ordered CsBeBr1.5Cl1.5 (P1) / PET-OMat-S (machine-learned potential) / formation enthalpy: -1.73 eV atom⁻¹
LaPt intermetallic (P6_3/mmc) / RPA@r2SCAN (remark: doubtful: it includes the strain energy of another functional's geometry) / formation enthalpy: -1.05 eV atom⁻¹ [lab value: LaPt (Cmcm): formation enthalpy -199 kJ/mol (298 K, high temperature calorimetry)]
W2Nb2Te5Se3 (Pm) / rVV10 / formation enthalpy: -0.32 eV atom⁻¹
TiTaNbCo intermetallic (F-43m) / rSCAN / formation enthalpy: -0.01 eV atom⁻¹
CsTmCdTe3 (cesium thulium cadmium telluride) (Cmcm) / r2SCAN+rVV10 / formation enthalpy: -1.28 eV atom⁻¹
Pd5Au intermetallic (P4/mmm) / PET-OMat-S (machine-learned potential) / formation enthalpy: -0.03 eV atom⁻¹
ScPtCu intermetallic (Cmcm) / DFT (r2SCAN) / formation enthalpy: -0.81 eV atom⁻¹
HfZr2N (hafnium zirconium nitride) (C2) / DFT (PBEsol) / formation enthalpy: -1.03 eV atom⁻¹
Pd3Pt intermetallic (P-6m2) / DFT (r2SCAN) / formation enthalpy: 0.00 eV atom⁻¹
TlSiTe3 (C2/m) / DFT (r2SCAN) (remark: doubtful: it includes the strain energy of another functional's geometry) / formation enthalpy: -0.11 eV atom⁻¹
iron monoaluminide (FeAl) (Pm-3m) / revPBE / formation enthalpy: -0.29 eV atom⁻¹ [lab value: formation enthalpy -12.2 kcal/mol, or -0.265 eV/atom (B2)]
Ca2HfVO6 (calcium hafnium vanadium oxide) (P2_1/c) / r2SCAN+U / formation enthalpy: -3.32 eV atom⁻¹